First-principles data

monoclinic La₂OS₂ [No. 14]
functional: DFT (r2SCAN)
average on-site IFC (La): 146 N/m
average on-site IFC (O): 114 N/m
average on-site IFC (S): 87 N/m

hexagonal Ba₃Fe₂WO₉ [No. 186]
functional: r2SCAN+U
average on-site IFC (Ba): 101 N/m
average on-site IFC (Fe): 244 N/m
average on-site IFC (W): 602 N/m
average on-site IFC (O): 179 N/m

triclinic FeTiF₆ [No. 2]
functional: r2SCAN+U
average on-site IFC (Fe): 183 N/m
average on-site IFC (Ti): 486 N/m
average on-site IFC (F): 128 N/m

tetragonal ordered Sr₀.₅Ca₀.₅O [No. 123]
functional: DFT (r2SCAN)
average on-site IFC (Sr): 161 N/m
average on-site IFC (Ca): 106 N/m
average on-site IFC (O): 102 N/m

monoclinic ordered MgSiAs₁.₅P₀.₅ [No. 5]
functional: DFT (r2SCAN)
average on-site IFC (Mg): 95 N/m
average on-site IFC (Si): 216 N/m
average on-site IFC (As): 167 N/m
average on-site IFC (P): 180 N/m

monoclinic Ca₂FeSbO₆ [No. 14]
functional: r2SCAN+U
average on-site IFC (Ca): 128 N/m
average on-site IFC (Fe): 227 N/m
average on-site IFC (Sb): 590 N/m
average on-site IFC (O): 194 N/m

rhombohedral Sr₃ZnNiO₆ [No. 167]
functional: r2SCAN+U
average on-site IFC (Sr): 137 N/m
average on-site IFC (Zn): 117 N/m
average on-site IFC (Ni): 531 N/m
average on-site IFC (O): 164 N/m

monoclinic Zn₂Te₃O₈ [No. 15]
functional: DFT (r2SCAN)
average on-site IFC (Zn): 140 N/m
average on-site IFC (Te): 437 N/m
average on-site IFC (O): 210 N/m